DFT results

Crystal & Symmetry & System & Functional & Remark & Defect formation enthalpy ΔHf [eV] \\
\hline
InSb5Te9 & P3m1 & neutral v_Te (site 5 of 9), 45-atom cell, from the pure elements & SevenNet-l3i5 (machine-learned potential) & doubtful: it includes the strain energy of another functional's geometry & 0.93 \\
Al3GaInN5 & Imm2 & neutral Ga_In, 50-atom cell, from the pure elements & DFT-HSE06 & - & -1.47 \\
CaCO3-IIIb & P-1 & neutral C vacancy (site 2 of 2), 40-atom cell, from the pure elements & DFT-PBEsol & doubtful: this method may have relaxed the cell to another structure than the given one & 6.42 \\
PbLiP3O9 & P-1 & neutral v_Pb, Pb-rich & DFT-r2SCAN & - & 7.14 \\
AgPt9Ta2 & P4/mmm & neutral v_Pt (site 3 of 4), 24-atom cell, from the pure elements & revTPSS & doubtful: it includes the strain energy of another functional's geometry & 2.57 \\
Ga3Au4La2Sb & P-4m2 & neutral Ga_i, 30-atom cell, from the pure elements & r2SCAN+SOC & doubtful: it includes the strain energy of another functional's geometry & 1.56 \\
GaN & P42/mnm & neutral v_Ga, 32-atom cell, Ga-rich & DFT-HSE06 & doubtful: it includes the strain energy of another functional's geometry & 7.76 \\
Hf3Te2 & I4/mmm & neutral Te vacancy, Te-rich & r2SCAN+rVV10 & - & 3.26 \\
GaTi4C3 & P63/mmc & neutral v_Ga, Ga-rich & DFT-r2SCAN & - & 2.75 \\
Au2BaSiSe4 & I222 & neutral v_Se, 32-atom cell, from the pure elements & rev-vdW-DF2 & doubtful: it includes the strain energy of another functional's geometry & 1.39 \\
PbN2S2 & P212121 & neutral S_Pb, 40-atom cell, from the pure elements & MACE-MPA-0 (machine-learned potential) & doubtful: it includes the strain energy of another functional's geometry & 1.60 \\
Ga3Cu2Ca & P6/mmm & neutral v_Cu, 36-atom cell, from the pure elements & DFT-HSE06 & doubtful: it includes the strain energy of another functional's geometry & 0.62 \\
CuTi5Sb2 & C2/c & neutral Sb_Cu, 32-atom cell, from the pure elements & DFT (LDA) & doubtful: it includes the strain energy of another functional's geometry & -1.88 \\
Y2Cu2GeSn & P3m1 & neutral Cu vacancy (7-fold site), 24-atom cell, from the pure elements & DFT-PBEsol & - & 0.94 \\
Ag3BaTe3 & R-3 & neutral v_Ba, 28-atom cell, from the pure elements & DFT-PBEsol & - & 4.53 \\
Ag2CdSnSe4 & Pm & neutral Cd-on-Sn antisite, 32-atom cell, from the pure elements & r2SCAN+SOC & doubtful: it includes the strain energy of another functional's geometry & 0.06 \\